DFT results

Q: What does r²SCAN give for Sr2Rh3CuZn4 (#115)?
A: The magnitude of the Cu quadrupole coupling constant is 26.1 MHz and the highest ν_NQR(Cu) is 13.1 MHz.

Q: What does r²SCAN give for MnAuZn (#189)?
A: The magnitude of the Zn quadrupole coupling constant is 11.7 MHz and the highest ν_NQR(Zn) is 3.52 MHz.